Calculated properties

Heusler Ni2HfAl (Fm-3m)
functional: PET-OMat (a learned potential that was trained on PBE), at its own relaxed structure and not DFT's
unit cell volume (16 atoms): 223.8 Å³
volume per atom: 13.99 Å³

Rb2CeTeO6 (Fm-3m)
functional: r2SCAN
unit cell volume (40 atoms): 594.4 Å³

Al3P2As (Imm2)
functional: PET-MAD-S 1.6 (machine-learned potential)
unit cell volume: 255.5 Å³
number of atoms in the cell: 12
volume per atom: 21.29 Å³

Ag₂BrF (No. 59)
functional: PET-MAD-S 1.6 (machine-learned potential)
unit cell volume: 154.6 Å³
number of formula units Z: 2

magnesium monoxide (MgO)
functional: revPBE+D3(BJ)
unit cell volume: 73.98 Å³
number of formula units Z: 4

Ge3Sn3N8 (P-6)
functional: PET-OMat-S (machine-learned potential)
unit cell volume: 205.2 Å³
number of atoms in the cell: 14

Au₂CdS₄Sn (No. 121)
functional: vdW-DF3-opt2
unit cell volume (Z = 2): 388.0 Å³
volume per atom: 24.25 Å³

Al₂Fe₃Si₄ (No. 63)
functional: rVV10
unit cell volume: 455.4 Å³
number of formula units Z: 4

gold (Au)
functional: PBE+rVV10L
unit cell volume: 70.66 Å³
number of atoms in the cell: 4
volume per atom: 17.66 Å³

Ca₂FeO₁₂Si₄Zn (No. 5)
functional: r2SCAN+U
unit cell volume (40 atoms): 448.4 Å³

Li2CoSi3 (P-6m2)
functional: r2SCAN
unit cell volume (Z = 1): 81.42 Å³

Be4Ga5Al3O16 (P-1)
functional: r2SCAN
unit cell volume: 243.0 Å³
number of formula units Z: 1
volume per atom: 8.680 Å³

LaLi₅ (No. 216)
functional: r2SCAN
unit cell volume: 567.2 Å³
number of atoms in the cell: 24
volume per atom: 23.64 Å³

Ag₂CdS₂Se₂Si (No. 5)
functional: r2SCAN
unit cell volume: 381.8 Å³
number of atoms in the cell: 16

SrYAl2 (Amm2)
functional: PBEsol
unit cell volume: 214.8 Å³
number of formula units Z: 2
volume per atom: 26.85 Å³

Al₅NiSc (No. 123)
functional: r2SCAN
unit cell volume (7 atoms): 112.2 Å³

CuOSc₃ (No. 63)
functional: r2SCAN
unit cell volume: 321.1 Å³
number of atoms in the cell: 20
volume per atom: 16.05 Å³

CsCl-type thallous iodide
functional: HSE06+D3
unit cell volume (2 atoms): 70.90 Å³

Cs4Ca2Cl4I3Br (Amm2)
functional: HSE06
unit cell volume: 1155 Å³
number of formula units Z: 2
volume per atom: 41.25 Å³

CdCl2-type cobalt dichloride
functional: r2SCAN+U
unit cell volume (hexagonal axes): 199.3 Å³
number of atoms in the cell: 9

Er₂Se₄Sr (No. 62)
functional: r2SCAN+rVV10
unit cell volume: 751.0 Å³
number of atoms in the cell: 28

NiHg4 (Im-3m)
functional: r2SCAN
unit cell volume (10 atoms): 226.8 Å³
volume per atom: 22.68 Å³

tetragonal PbTiO3 (P4mm)
functional: r2SCAN
unit cell volume: 65.25 Å³
number of atoms in the cell: 5

magnesium silver antimonide (MgAgSb) (No. 216)
functional: r2SCAN+rVV10
unit cell volume (Z = 4): 291.1 Å³
volume per atom: 24.26 Å³